* cubic SiAs₄Se₈ [F4̄3m], F-on-Se substitution (F(Se)), on the 16e position, fractional coordinates 0.12, 0.12, 0.12: HSE06 transition level ε(+1/0) measured from the VBM 1.03 eV, donor ionization energy (+1/0) 0.00 eV